First-principles data

## Ba2MgBiAs [Cmc21]
r²SCAN+rVV10 results
Ba phonon band center: 83 cm⁻¹
Mg phonon band center: 199 cm⁻¹
Bi phonon band center: 72 cm⁻¹
As phonon band center: 122 cm⁻¹